{"compound": "orthorhombic Co4ThLaB4", "space_group": "F222, #22", "system": "(111) facet, no spin", "method": "r2SCAN meta-GGA", "surface energy per unit area [J m-2]": 1.61}
{"compound": "orthorhombic Mg2BiO4", "space_group": "P2221, #17", "system": "(010) facet", "method": "r2SCAN meta-GGA", "remark": "may be polar", "surface energy per unit area [J m-2]": 0.84}
{"compound": "monoclinic TaTi2O6", "space_group": "C2/m, #12", "system": "(130) facet", "method": "r2SCAN+U", "surface energy per unit area [J m-2]": 1.16}
{"compound": "tetragonal Cd3Ni", "space_group": "P42/mnm, #136", "system": "(111) facet, no spin", "method": "r2SCAN meta-GGA", "surface energy per unit area [J m-2]": 0.93}
{"compound": "cubic Y4Si3", "space_group": "I-43d, #220", "system": "(100) facet, top layer a half layer of Si, then 2 Y", "method": "r2SCAN meta-GGA", "surface energy per unit area [J m-2]": 1.41}
{"compound": "tetragonal La2CaO2", "space_group": "I4/mmm, #139", "system": "(100) facet, 8.2 Å film", "method": "HSE06 hybrid DFT", "remark": "doubtful: it includes the strain energy of another functional's geometry", "surface energy per unit area [J m-2]": 0.56}
{"compound": "monoclinic Ti2Sc3Cs3S10", "space_group": "Cm, #8", "system": "(010) facet", "method": "r2SCAN+rVV10", "surface energy per unit area [J m-2]": 0.56}
{"compound": "monoclinic KRbSiO3", "space_group": "C2/m, #12", "system": "(010) facet", "method": "r2SCAN meta-GGA", "surface energy per unit area [J m-2]": 0.32}
{"compound": "orthorhombic InK5S4", "space_group": "Pbca, #61", "system": "(100) facet", "method": "r2SCAN+rVV10", "remark": "perhaps lowered by a distortion", "surface energy per unit area [J m-2]": 0.33}
{"compound": "monoclinic Zn2Ge2SbAs3", "space_group": "C2, #5", "system": "(110) facet", "method": "r2SCAN+rVV10", "remark": "may be polar", "surface energy per unit area [J m-2]": 0.87}
{"compound": "chalcostibite CuSbS2", "system": "(010) facet, top layer CuSbS2, then CuSbS2", "method": "r2SCAN+rVV10", "surface energy per unit area [J m-2]": 0.48}
{"compound": "Cs2UF7", "space_group": "P21/c", "system": "(010) surface", "method": "r2SCAN+rVV10", "remark": "perhaps lowered by a distortion", "surface energy per unit area [J m-2]": 0.19}
{"compound": "monoclinic Mo4BiLu7O24", "space_group": "P2, #3", "system": "(21-1) facet", "method": "r2SCAN+U", "surface energy per unit area [J m-2]": 0.92}
{"compound": "monoclinic NaK2SbCl6", "space_group": "P21/c, #14", "system": "(001) facet, another cut", "method": "r2SCAN meta-GGA", "surface energy per unit area [J m-2]": 0.23}
{"compound": "monoclinic Co2Fe8Si", "space_group": "C2/m, #12", "system": "(10-1) facet", "method": "r2SCAN meta-GGA", "surface energy per unit area [J m-2]": 2.36}
{"compound": "monoclinic Al2InPd8", "space_group": "C2/m, #12", "system": "(100) facet, 12.9 Å film", "method": "HSE12", "remark": "doubtful: it includes the strain energy of another functional's geometry", "surface energy per unit area [J m-2]": 1.59}
{"compound": "Fe2P-type Mn2P", "system": "(30-32) facet", "method": "r2SCAN meta-GGA", "surface energy per unit area [J m-2]": 1.48}
{"compound": "full-Heusler AlTaFe2", "system": "(210) facet, no spin", "method": "r2SCAN meta-GGA", "surface energy per unit area [J m-2]": 3.61}
{"compound": "monoclinic Ge4Si5O18", "space_group": "C2, #5", "system": "(001) facet", "method": "r2SCAN meta-GGA", "surface energy per unit area [J m-2]": 0.63}
{"compound": "rhombohedral GaHgSbTe", "space_group": "R3m, #160", "system": "(01-18) facet", "method": "r2SCAN+rVV10", "surface energy per unit area [J m-2]": 0.45}
{"compound": "tetragonal Ga2Hf4N", "space_group": "P4/mmm, #123", "system": "(001) facet", "method": "r2SCAN meta-GGA", "surface energy per unit area [J m-2]": 1.93}
{"compound": "monoclinic CrNa2F4", "space_group": "P21/c, #14", "system": "(010) facet, 14.0 Å film", "method": "r2SCAN meta-GGA", "surface energy per unit area [J m-2]": 0.47}
{"compound": "orthorhombic Co2Mn", "space_group": "Cmcm, #63", "system": "(010) facet, 12.7 Å film", "method": "mBEEF", "remark": "doubtful: it includes the strain energy of another functional's geometry", "surface energy per unit area [J m-2]": 1.97}
{"compound": "Ba2ZnSb2", "space_group": "Ibam", "system": "(010) surface", "method": "r2SCAN+rVV10", "surface energy per unit area [J m-2]": 0.42}
{"compound": "tetragonal AlAu5Ag", "space_group": "P4/mmm, #123", "system": "(111) facet", "method": "r2SCAN meta-GGA", "surface energy per unit area [J m-2]": 0.94}
{"compound": "Sc4BBi2", "space_group": "I4/mmm", "system": "(001) surface, 22.4 Å film", "method": "HSE06 hybrid DFT", "remark": "doubtful: it includes the strain energy of another functional's geometry", "surface energy per unit area [J m-2]": 0.53}
{"compound": "monoclinic Pd2BaS3", "space_group": "P21/m, #11", "system": "(100) facet", "method": "r2SCAN+rVV10", "surface energy per unit area [J m-2]": 0.70}
{"compound": "CsRb2YNb2O8", "space_group": "P-3m1", "system": "(01-12) surface", "method": "r2SCAN meta-GGA", "surface energy per unit area [J m-2]": 0.47}
{"compound": "trigonal MnCa2F6", "space_group": "P-3m1, #164", "system": "(0001) facet", "method": "r2SCAN+U", "surface energy per unit area [J m-2]": 0.45}
{"compound": "K3Na(SO4)2", "space_group": "P-3m1", "system": "(10-10) surface, ending in half a plane of KNa over 2 O", "method": "r2SCAN meta-GGA", "surface energy per unit area [J m-2]": 0.42}
{"compound": "ZnAlAsTe", "space_group": "Pmn21", "system": "(130) surface", "method": "r2SCAN meta-GGA", "surface energy per unit area [J m-2]": 0.46}
{"compound": "RbMoTeO6", "space_group": "P312", "system": "(11-20) surface, 5.3 Å film", "method": "PET-MAD-S 1.6 (machine-learned potential)", "surface energy per unit area [J m-2]": 0.37}